DFT results

Q: What does r2SCAN+rVV10 give for amorphous SrTiO3 (remark: a learned potential made the glass)?
A: The vibrational entropy at 300 K is 2.62 k_B per atom and the zero-point energy is 64.2 meV/atom.